DFT results

Ti3V3MoCo in Fmm2 by GGA-PBEsol -> cell volume 895.7 Å³, number of atoms in the cell 64
Y2PdGa in P4/mmm, No. 123 by r2SCAN meta-GGA -> cell volume V 88.48 Å³, number of atoms in the cell 4, volume per atom 22.12 Å³
WSiGe in P3212, No. 153 by r2SCAN meta-GGA -> unit-cell volume 127.6 Å³, number of formula units Z 3
CoBeB in P4/nmm, No. 129 by GGA-PBE -> volume of the conventional unit cell (6 atoms) 45.78 Å³
LuPt2Si2 in I4/mmm, No. 139 by GGA-PBEsol -> conventional cell volume (Z = 2) 164.7 Å³
Ag2Se in Pnma by r2SCAN meta-GGA -> unit cell volume (12 atoms) 244.7 Å³
LaPd2In in Pmma, No. 51 by r2SCAN meta-GGA -> unit cell volume (8 atoms) 177.4 Å³
MnFe5 in P-3m1, No. 164 by MACE-MPA-0 (machine-learned potential) -> conventional cell volume (6 atoms) 69.25 Å³
Ag3ZrF7 in Cm, No. 8 by LC-ωPBE -> volume of the unit cell (Z = 2) 348.8 Å³
RuH3 in R-3c, No. 167 by GGA-PBE -> unit cell volume (hexagonal axes) 155.5 Å³, number of atoms in the cell 24
YScO2(O2) in P-1, No. 2 by r2SCAN meta-GGA -> conventional cell volume 140.3 Å³, number of atoms in the cell 12
SrCa5Sn3 in P3m1 by GGA-PBE -> volume of the conventional unit cell (9 atoms) 336.0 Å³